r2SCAN predicts that MnZn7 (R-3m) has a total spin moment of 0.00 μB per formula unit.

r2SCAN predicts that calcium lanthanum cobalt oxide (CaLa2CoO6) (R-3) (remark: the magnetic order is undecided) has a total spin moment of 1.0 μB per formula unit.

r2SCAN predicts that zirconium titanium carbide (Zr3TiC2) (R3m) has a total spin moment of 0.00 μB per formula unit.

PBE gives YNi4Al8 intermetallic (I4/mmm) a total spin moment of 0.00 μB per formula unit.

LDA predicts that FeCo2Al3 (P4/mmm) has a total spin moment of 0.40 μB per formula unit.

r2SCAN+rVV10 predicts that BeGaAlTe4 (I-4) has a total spin moment of 0.00 μB per formula unit.

WC gives LiGd2ZnIn2 (P-6m2) (remark: another spin order may be lower) a total spin moment of 15.44 μB per formula unit.

LDA predicts that triiron aluminide (Fm-3m) has a total spin moment of 4.75 μB per formula unit.

r2SCAN+D4 gives bismuth oxytelluride (I4/mmm) a total spin moment of 0.00 μB per formula unit.

HSE06+D3 gives GaIn2AsSe3 (P3m1) a total spin moment of 0.00 μB per formula unit.

r2SCAN gives ZrPtCu4 intermetallic (F-43m) a total spin moment of 0.00 μB per formula unit.

r2SCAN predicts that TmCd3 intermetallic (Cmcm) (remark: 4f moments left out) has a total spin moment of 0.00 μB per formula unit.

optPBE-vdW gives FeAu2Ag6 intermetallic (C2/m) (remark: another spin order may be lower) a total spin moment of 2.98 μB per formula unit.

r2SCAN predicts that Pt4Co2PdNi intermetallic (Amm2) (remark: another spin order may be lower) has a total spin moment of 7.21 μB per formula unit.

PBE predicts that magnesium acetylide (P42/mnm) has a total spin moment of 0.00 μB per formula unit.

PBE+U gives Mn2SbVO6 (P-1) a total spin moment of 0.00 μB per formula unit.

PBE predicts that VNF (P42/m) has a total spin moment of 1.00 μB per formula unit.

r2SCAN predicts that hexagonal FeMnP (P-62m) has a total spin moment of 4.52 μB per formula unit.

LDA predicts that CoAg intermetallic (Pm-3m) (remark: another spin order may be lower) has a total spin moment of 1.53 μB per formula unit.

r2SCAN predicts that FeIr (Pm-3m) has a total spin moment of 0.00 μB per formula unit.

r2SCAN gives YbRh3Ga2 intermetallic (P6/mmm) (remark: the magnetic order is undecided) a total spin moment of 0.31 μB per formula unit.

LDA predicts that AlKSiS4 (I-4) has a total spin moment of 0.00 μB per formula unit.

r2SCAN+U predicts that nickel sesquioxide (R-3c) has a total spin moment of 2.0 μB per formula unit.

r2SCAN predicts that nickel indium antimonide (Ni3In2Sb) (P-6m2) has a total spin moment of 0.00 μB per formula unit.

LDA gives PtCo4Pd intermetallic (P2/m) (remark: another spin order may be lower) a total spin moment of 7.34 μB per formula unit.

r2SCAN gives calcium rhodium boride (Ca3Rh7B2) (R-3m) a total spin moment of 0.00 μB per formula unit.

r2SCAN predicts that sodium gallium hydride (Cmcm) has a total spin moment of 0.00 μB per formula unit.

r2SCAN gives Ga2BeSiN4 (I-42m) a total spin moment of 0.00 μB per formula unit.

PBEsol gives TiTaCo2Ni4 (Pmm2) (remark: another spin order may be lower) a total spin moment of 1.72 μB per formula unit.

r2SCANh predicts that tin tantalum telluride (Sn15TaTe16) (R3m) has a total spin moment of 3.00 μB per formula unit.

r2SCAN predicts that cobalt chromium rhodium sulfide (Co2Cr3RhS8) (R-3m) has a total spin moment of 3.00 μB per formula unit.

r2SCAN+U+rVV10 gives Ti3Co9Si16B2O50 (P-1) (remark: the magnetic order is undecided) a total spin moment of 27.00 μB per formula unit.